DFT results

Calculations on La4NiCu2Bi8 (I-42m) with DFT (PBE) yield a conventional cell volume (30 atoms) of 853.2 Å³.
With r2SCAN meta-GGA, we obtain for monoclinic RuTa<sub>5</sub> (C2/m) a conventional cell volume of 205.6 Å³ and a number of formula units Z of 2.